r²SCAN run on NbO2 (niobium dioxide) (space group P2_1/c) finished: net moment = 0.0 μB/atom
HSE06 + spin-orbit coupling run on SrSnTe2 (space group P4/mmm) finished: undoped Seebeck coefficient (a, 300 K) = 157 μV/K, undoped Seebeck coefficient (a, 600 K) = 112 μV/K, undoped Seebeck coefficient (a, 900 K) = 88 μV/K, undoped Seebeck coefficient (c, 300 K) = 27 μV/K, undoped Seebeck coefficient (c, 600 K) = -19 μV/K, undoped Seebeck coefficient (c, 900 K) = -64 μV/K